DFT results

| formula | symmetry | functional | result |
|---|---|---|---|
| spinel CdAl₂O₄ | - | r²SCAN | shear modulus 72 GPa; Young's modulus (Y) 192 GPa |
| Ca₂LaN₂ | No. 166 | GGA-PBEsol | shear modulus 17 GPa; Young's modulus (Y) 45 GPa |
| HfPt₅P | No. 123 | r²SCAN | shear modulus 64.3 GPa; Young's modulus (Y) 177 GPa; Poisson ratio (ν) 0.37; ρ_calc 17.8 g/cc; bulk modulus (K) 234 GPa; elastic anisotropy (universal index) 0.49 |
| Li₂BeGeSe₄ | No. 82 | r²SCAN | shear modulus 21.4 GPa; Young's modulus (Y) 55.0 GPa; Poisson ratio (ν) 0.28; ρ_calc 3.95 g/cc; bulk modulus (K) 42.2 GPa; elastic anisotropy (universal index) 1.2 |
| Sc₄IrZn₂Ga | No. 166 | r²SCAN | shear modulus 54.8 GPa; Young's modulus (Y) 140 GPa; Poisson ratio (ν) 0.27; ρ_calc 6.64 g/cc; bulk modulus (K) 103 GPa; elastic anisotropy (universal index) 1.1 |
| ZrCuZn | No. 189 | r²SCAN | shear modulus 59.1 GPa; Young's modulus (Y) 154 GPa; Poisson ratio (ν) 0.30; ρ_calc 7.59 g/cc; bulk modulus (K) 130 GPa; elastic anisotropy (universal index) 0.98 |
| YTiF₆ | No. 2 | r2SCAN+U | shear modulus 14 GPa; Young's modulus (Y) 25 GPa |
| In8As6Te3 | P31m | r2SCAN+rVV10 | shear modulus 21 GPa; Young's modulus (Y) 53 GPa |
| MnSb₄O₁₂ | No. 1 | r2SCAN+U | shear modulus 83.1 GPa; Young's modulus (Y) 204 GPa; Poisson ratio (ν) 0.23; ρ_calc 6.07 g/cc; bulk modulus (K) 123 GPa; elastic anisotropy (universal index) 0.88 |
| Na₃PaF₈ | No. 139 | r²SCAN | shear modulus 24.5 GPa; Young's modulus (Y) 62.9 GPa; Poisson ratio (ν) 0.29; ρ_calc 4.72 g/cc; bulk modulus (K) 48.8 GPa; elastic anisotropy (universal index) 0.86 |
| Rh₄In₃Sn | No. 139 | r²SCAN | shear modulus 62.6 GPa; Young's modulus (Y) 167 GPa; Poisson ratio (ν) 0.34; ρ_calc 11 g/cc; bulk modulus (K) 170 GPa; elastic anisotropy (universal index) 0.62 |
| Cd2OS | Cm | r²SCAN | shear modulus 15.8 GPa; Young's modulus (Y) 43.9 GPa; Poisson ratio (ν) 0.39; ρ_calc 5.64 g/cc; bulk modulus (K) 64.9 GPa; elastic anisotropy (universal index) 2.3 |